Calculated properties

| Compound | Symmetry | System | Theory | Result |
|---|---|---|---|---|
| LiV2O3(OH) | P21/m | - | r2SCAN+U+rVV10 | largest atom-resolved magnetic moment 1.53 Bohr magnetons; magnetization 0.64 T |
| TaIrSi2(010) surface | Pmn21, #31 | 11.2 Å film | DFT-PBE | E_surf 1.68 J/m^2 |
| TlCl | Cmcm | - | a calculation of masses (PBEsol's bands fitted to HSE06's, with spin-orbit coupling) | assured conduction-band density of states effective mass at the HSE06 level 0.56 m_e |
| magnesium germanium nitride | R-3m, #166 | - | DFT-PBEsol | cell volume per atom 9.5 A^3/atom |